First-principles data

La₄Ag₃Au₂ (space group P-3m1) by r2SCAN → ħω_p (intraband, unscreened) 3.23 eV, minimum unscreened plasma energy over polarizations 2.69 eV, energy of the lowest-lying plasmon 10.76 eV, Q_LSP (−ε′/ε″) at 633 nm 0.67, solar absorptance αs (opaque) 38 %, visible light transmission (VLT) through a 10 nm film 35 %
RbNbOBr₂Cl₂ (space group C2) by r²SCAN with spin–orbit coupling → VB spin splitting 100 meV, linear-in-k valence-band spin-splitting parameter 0.62 eV Å, CB spin splitting 0.00 meV
BaLa₈ (space group P-3) by a learned potential, on slabs that it relaxed and DFT didn't → average surface energy of the equilibrium crystal shape from slabs relaxed with a machine-learned potential rather than DFT 0.63 J/m2, area fraction of the dominant facet family in the Wulff shape (MLIP-relaxed slabs, no DFT relaxation) 47 %, equilibrium crystal shape (ECS) flatness (slabs relaxed by ML potential, not DFT) 2.07, elongation of the Wulff construction from slabs optimized with a machine learning interatomic potential but not with DFT 1, Wulff shape sphericity (MLIP-relaxed slabs, no DFT relaxation) 0.85
La₂Hf₂O₇ (space group Cmc2₁) by r2SCAN → maximum longitudinal piezoelectric stress coefficient 1.99 C/m2, maximum longitudinal piezoelectric strain coefficient 17.9 pC/N, max. piezo charge constant d (shear mode) 33.9 pC/N, magnitude of the hydrostatic piezoelectric coefficient dh 23.5 pC/N, maximum g33 over all directions 59.0 mV m/N, max. thickness-mode k² 9.3 %
P6/mmm ScB2(10-11) on Fm-3m HfO2(111) by r²SCAN+rVV10 with HSE06 band edges (remark: this method failed a lab check: a barrier's change between two metals on one substrate) → Schottky barrier height for electrons 1.13 eV, Schottky barrier height for holes 4.30 eV
Ba2AuP (space group Fm-3m) by vdW-DF2 (remark: without LO-TO splitting) → highest optical phonon frequency at Γ 125 cm-1
Ba₂PtCu (space group R3m) by rev-vdW-DF2 → E_exf per unit area 29.8 meV/Å²
(4 0 -1)-oriented C₉H₆CoN₆O₂ surface (space group C2/m), N (out of C₂H₄N) termination above 3 N (out of C₂N₃), 2 C (out of C₂N₃), H₂N, N, 2 O, C, C₂H₄ (out of C₂H₄N) and 2 C by r²SCAN+rVV10 → filled surface-state level above Ev 0.16 eV, mean of the two principal surface stresses (tension positive) 0.0 N/m
GaGe2 (space group I41/amd) by r2SCAN → total magnetic moment per atom 0.00 Bohr magnetons per atom
Hf₃ZrN (space group Immm) by r2SCAN → mean ε2 over 800–2500 nm (interband only, no Drude term) 41
Sc₆PS₅ (space group C2/m) by r2SCAN → bulk modulus B0 101 GPa
Sr₂CeO₄ (space group Pbam), Pb on the Sr site (Pb(Sr)), 1-in-8 replacement by HSE06 → computed widest gap in the density of states around EF 3.578 eV, computed occupied-unoccupied gap 3.578 eV